Calculated properties

With r2SCAN+rVV10, we obtain for TeO$_2$ (101) with a monoclinic MoTe$_2$ (001) overlayer a shortest interatomic distance across the interface of 3.27 Å and an interface dipole (ID) of -0.09 eV.

With DFT-r2SCAN, we obtain for Ba1 Pd5 (P6/mmm) a K$_0$ of 112 GPa.

With rev-vdW-DF2, we obtain for Ge5 Te2 (P$\bar{4}$m2) a magnetization M of 0.00 μB per atom.

With DFT-r2SCAN, we obtain for W on Ge(111) an interfacial energy σ of 1.73 J/m2.

With DFT-r2SCAN, we obtain for Cu1 Mg1 Rh1 Y1 (F$\bar{4}$3m) a plasma frequency ω$_p$ of 5.70 eV, a Fermi-surface rms average of v$_F$ of 5.88 ×10⁵ m/s and a ρλ of 9.55 ×10⁻¹⁶ Ω m².

With r2SCAN with HSE06 band edges, we obtain for N substituting for O (N$_{\mathrm{O}}$) in O5 Ta1 V1 (P2$_1$/c) (site 4e at 0.2 0.25 0.37, in the growth that favours it most) a charge-state +2 formation energy (E$_F$ at the VB maximum) of 0.23 eV, a charge-state 0 formation energy (E$_F$ at the VB maximum) of 3.86 eV and a charge-state -1 formation energy (E$_F$ at the VB maximum) of 5.54 eV.

Experimentally, CaTiO3 (Pnma) has a thermal conductivity of 4.7 W/(m K) (ceramic, 298 K, 2.2% porosity). Calculations on CaTiO3 (R-3) (temperature: 300) with DFT-HSE06 yield a κ$_L$ along the highest-κ$_L$ direction (BTE, HSE06, 300 K) of 7.80 W/(m K), an average isotopically pure lattice thermal conductivity at 300 K (BTE, HSE06) of 7.57 W/(m K), a Γ$_{4ph}$/Γ$_{total}$ of heat-carrying modes (300 K, BTE, HSE06) of 4.5 %, a phonon MFP at 50% of cumulative κ$_L$ at 300 K from the HSE06 Boltzmann transport equation of 34.8 nm, a lattice thermal conductivity along the a axis at 300 K from the Boltzmann transport equation with HSE06 of 7.80 W/(m K) and a HSE06 phonon thermal conductivity in the b direction at 300 K from Boltzmann transport theory of 7.80 W/(m K).

With r2SCAN + SOC, we obtain for Cu2 Mn1 S1 Se3 Sn1 (Cm) an anisotropy constant K of 0.10 MJ/m³ and a magnetocrystalline anisotropy energy of 0.12 meV per magnetic atom.

Calculations on Ba1 Ni10 P6 (Cmce) with DFT-r2SCAN yield a crystal density of 6.74 g/cm^3.

With SG4, we obtain for Cd1 Cl3 Fr1 (Pm$\bar{3}$m) a static dielectric constant of 11.7.

Calculations on Co3 Cr1 Ti4 (P4/mmm) with r2SCAN + SOC yield a magnetization due to electron spin of 0.11 T.

Calculations on S1 Se2 (P2$_1$) with r2SCAN + SOC yield an electrical conductivity per relaxation time σ/τ of the undoped material at 900 K of 0.00077 ×10¹⁸ per Ω m s.